DFT results

Within PBE, Sn2TeS (space group P4/mmm) is found to have a conventional cell volume of 116.6 Å³ and a number of formula units Z of 1.
Within r2SCAN+D4, RhHo (space group Pm-3m, cubic) is found to have a conventional cell volume of 38.26 Å³, a number of formula units Z of 1 and a volume per atom of 19.13 Å³.
Within r2SCAN, Ta2Pm3N6 (space group I4/mmm, tetragonal) is found to have a conventional cell volume (22 atoms) of 317.2 Å³.
NbCr2 (space group I41/amd) was studied in r2SCAN, where its conventional cell volume equals 165.2 Å³, its number of atoms in the cell equals 12 and its volume per atom equals 13.77 Å³.
W8Ta2Hf (space group C2/m, monoclinic) was studied in HSE06, where its conventional cell volume equals 363.5 Å³ and its number of formula units Z equals 2.
Within r2SCAN+rVV10, BeBaSi (space group P6_3/mmc, hexagonal) is found to have a conventional cell volume (Z = 2) of 144.9 Å³ and a volume per atom of 24.15 Å³.
Within PBEsol, Si3C2Ge (space group Cm, monoclinic) is found to have a conventional cell volume (24 atoms) of 311.3 Å³ and a volume per atom of 12.97 Å³.
Within r2SCAN, Cu14MnSi (space group Amm2, orthorhombic) is found to have a conventional cell volume (Z = 2) of 373.4 Å³.
NbHf2N3 (space group I4/mmm, tetragonal) was studied in PBEsol, where its conventional cell volume equals 132.9 Å³ and its number of atoms in the cell equals 12.
KBO2 (space group R-3c, rhombohedral) was studied in r2SCAN+rVV10, where its conventional cell volume (hexagonal axes, Z = 18) equals 992.2 Å³.
NaRaY(BO3)2 (space group R-3) was studied in r2SCAN, where its conventional cell volume (hexagonal axes, 66 atoms) equals 929.9 Å³ and its volume per atom equals 14.09 Å³.
Within revTPSS, W2NiRu (space group Pmmn) is found to have a conventional cell volume of 109.6 Å³ and a number of formula units Z of 2.
MnNi6Zn (space group P4/mmm) was studied in PBEsol, where its conventional cell volume equals 86.55 Å³ and its number of atoms in the cell equals 8.
Within PBE0, Ba2TbNbO6 (space group I4/m) is found to have a conventional cell volume of 302.0 Å³, a number of atoms in the cell of 20 and a volume per atom of 15.10 Å³.
SnGe4C5 (space group F222, orthorhombic) was studied in MACE-MPA-0 (machine-learned potential), where its conventional cell volume equals 519.6 Å³ and its number of formula units Z equals 4.
Within HISS, AlAg4 (space group I4/m, tetragonal) is found to have a conventional cell volume (Z = 2) of 170.7 Å³.